{"formula": "Ta2PtSe6", "sg": "P-31m", "xc": "r2SCAN+D4", "layer exfoliation energy [meV/Å^2]": 17.2, "exfoliation energy excluding the vdW contribution [meV/Å^2]": 4.19}